Simulation summary

Q: What does derived from HSE06, and from the study of self-trapping (r2SCAN, with the carrier's self-interaction removed), with any spin-orbit correction give for Na<sub>2</sub>Sr<sub>4</sub>(O<sub>2</sub>)<sub>5</sub> (space group C2/c, monoclinic)?
A: The calculated energy gap, corrected for any spin-orbit coupling, minus the depth of the self-trapped hole (STH) state measured from the VBM is 1.90 eV.